HSE06 hybrid DFT predicts that tetragonal Ga4AsPSb2 [I-4, No. 82] has a largest normal-mode wavenumber at the simulation cell's Brillouin-zone center of 345.5 cm^-1 and an enthalpy of mixing ΔH_mix from the I-42d end members Ga2AsSb and Ga2PSb of 1.173 meV atom⁻¹.
r2SCAN+D3(BJ) gives rhombohedral BaZrO3 [R-3, No. 148] a largest normal-mode wavenumber at the simulation cell's Brillouin-zone center of 655.4 cm^-1.
PET-OMAD-S (machine-learned potential) gives orthorhombic W2PbP [Cmm2, No. 35] a largest normal-mode wavenumber at the simulation cell's Brillouin-zone center of 347.4 cm^-1.
DFT (PBEsol) gives rhombohedral NaLaHf2O6 [R3, No. 146] a largest normal-mode wavenumber at the simulation cell's Brillouin-zone center of 798.8 cm^-1.
HSE06 hybrid DFT predicts that orthorhombic W4AlGa [Cmmm, No. 65] has a largest normal-mode wavenumber at the simulation cell's Brillouin-zone center of 354.8 cm^-1 and an enthalpy of mixing ΔH_mix from the I4/mmm end members W2Al and W2Ga of 1.784 meV atom⁻¹.
r2SCAN+D3(BJ)-ATM predicts that InGaScAsS3 [Cm] has a largest normal-mode wavenumber at the simulation cell's Brillouin-zone center of 409.4 cm^-1.
r2SCAN+D4 gives Na3H2F [I4/mmm] a largest normal-mode wavenumber at the simulation cell's Brillouin-zone center of 928.3 cm^-1.
HSE06 hybrid DFT gives monoclinic AlIn3P3Sb [Pm, No. 6] a largest normal-mode wavenumber at the simulation cell's Brillouin-zone center of 421.0 cm^-1 and an enthalpy of mixing ΔH_mix from the Pmm2 end members In4P3Sb and Al4P3Sb of 7.262 meV atom⁻¹.
r2SCAN+D3(BJ) predicts that tetragonal La2O2BrI [P4mm, No. 99] has a largest normal-mode wavenumber at the simulation cell's Brillouin-zone center of 527.6 cm^-1.
PET-OMAD-S (machine-learned potential) gives AuCu4In2Sn [Pmm2] a largest normal-mode wavenumber at the simulation cell's Brillouin-zone center of 251.8 cm^-1.
HSE12s predicts that chalcopyrite CuGaTe2 [I-42d, No. 122] has a largest normal-mode wavenumber at the simulation cell's Brillouin-zone center of 210.5 cm^-1.
r2SCAN meta-GGA gives orthorhombic BaAl2Se4 [Cccm, No. 66] a largest normal-mode wavenumber at the simulation cell's Brillouin-zone center of 434.9 cm^-1.
HSE06 hybrid DFT gives tetragonal Rb2MnI4 [I4/mmm, No. 139] (biaxially strained by -2.25% in the (001) plane) a largest normal-mode wavenumber at the simulation cell's Brillouin-zone center of 163.9 cm^-1, a largest atomic spin magnetic moment of 4.640 Bohr magnetons, a strain energy of 3.566 meV atom⁻¹ and a direction-averaged in-plane stress σip (positive for tension) of -0.606 GPa.
r2SCAN meta-GGA predicts that orthorhombic Mg3ZnTe4 [Pmm2, No. 25] has a largest normal-mode wavenumber at the simulation cell's Brillouin-zone center of 279.5 cm^-1.
SOGGA11 gives SnGeC2 [Cmmm] a largest normal-mode wavenumber at the simulation cell's Brillouin-zone center of 773.0 cm^-1 and an enthalpy of mixing ΔH_mix from the P42/mnm end members GeC and SnC of 36.33 meV atom⁻¹.
HSE06 hybrid DFT predicts that Y2Sc4InGaC2 [I4/mmm] has a largest normal-mode wavenumber at the simulation cell's Brillouin-zone center of 551.2 cm^-1, an enthalpy of mixing ΔH_mix from the P4/mmm end members YSc2InC and YSc2GaC of 3.164 meV atom⁻¹, a polycrystalline Poisson's ratio ν (Hill average) of 0.164, a longitudinal acoustic velocity (polycrystalline average) of 6.696 km/s, a transverse acoustic velocity vT in polycrystalline form of 4.243 km/s and a θD^el of 512.4 K.
r2SCAN+D3(BJ) gives AgNCS [P21/m] a largest normal-mode wavenumber at the simulation cell's Brillouin-zone center of 2138 cm^-1.